Calculated properties

When Ti4GaN2 in Cmcm is calculated with r²SCAN, the unit cell volume is 345.8 Å³ and the number of formula units Z is 4.